DFT results

Ba7Ca16HgBr48 (P-31m) / r²SCAN0 / conventional cell volume: 2595 Å³ / number of atoms in the cell: 72
As3Se2SCl3 (R3) / MACE-MPA-0+D3(BJ) (machine-learned potential) / unit cell volume (hexagonal axes, 27 atoms): 689.2 Å³